First-principles data

| Compound | Symmetry | Theory | Electronic density of states near the Fermi level (within about 0.4 eV) [states/eV per atom] |
|---|---|---|---|
| PdNiGe | P4/nmm | TM | 0.222 |